Crystal & Space group & Functional & Result \\
\hline
CrRu2Ir5 & Fmm2 & r2SCAN meta-GGA & zz component of the Cr electric-field-gradient tensor in its principal axis system 0.59 ×10²¹ V/m²; EFG asymmetry parameter η at the Cr site 0.84; unsigned quadrupole coupling constant (QCC) of Cr 2.14 MHz; highest pure quadrupole resonance frequency of chromium 1.19 MHz \\
MoFeIr6 & P4/mmm & r2SCAN meta-GGA & zz component of the Fe electric-field-gradient tensor in its principal axis system 0.36 ×10²¹ V/m² \\
BaPtSeO6 & P312 & r2SCAN meta-GGA & zz component of the O electric-field-gradient tensor in its principal axis system -15.2 ×10²¹ V/m²; EFG asymmetry parameter η at the O site 0.73; unsigned quadrupole coupling constant (QCC) of O 9.39 MHz; highest pure quadrupole resonance frequency of oxygen 2.60 MHz \\
BaReN3 & C2/c & r2SCAN meta-GGA & zz component of the Re electric-field-gradient tensor in its principal axis system 11.2 ×10²¹ V/m²; EFG asymmetry parameter η at the Re site 0.57; unsigned quadrupole coupling constant (QCC) of Re 528 MHz; highest pure quadrupole resonance frequency of rhenium 150 MHz \\
Ba2MgReO6 & Fm-3m & r2SCAN meta-GGA & zz component of the Ba electric-field-gradient tensor in its principal axis system 0.00 ×10²¹ V/m²; zz component of the Mg electric-field-gradient tensor in its principal axis system 0.00 ×10²¹ V/m²; zz component of the Re electric-field-gradient tensor in its principal axis system 0.00 ×10²¹ V/m²; zz component of the O electric-field-gradient tensor in its principal axis system 3.11 ×10²¹ V/m²; EFG asymmetry parameter η at the O site 0.00; unsigned quadrupole coupling constant (QCC) of O 1.93 MHz \\
Au3Sb & Pnma & r2SCAN meta-GGA & zz component of the Sb electric-field-gradient tensor in its principal axis system 2.75 ×10²¹ V/m²; EFG asymmetry parameter η at the Sb site 0.11; unsigned quadrupole coupling constant (QCC) of Sb 36.1 MHz; highest pure quadrupole resonance frequency of antimony 10.8 MHz \\
PdGe14Si17 & Pm & r2SCAN meta-GGA & zz component of the Pd electric-field-gradient tensor in its principal axis system 13.6 ×10²¹ V/m²; EFG asymmetry parameter η at the Pd site 0.61; unsigned quadrupole coupling constant (QCC) of Pd 216 MHz; highest pure quadrupole resonance frequency of palladium 61.0 MHz \\
Ca2AgZn3 & Fmmm & r2SCAN meta-GGA & zz component of the Ag electric-field-gradient tensor in its principal axis system 8.80 ×10²¹ V/m²; EFG asymmetry parameter η at the Ag site 0.08 \\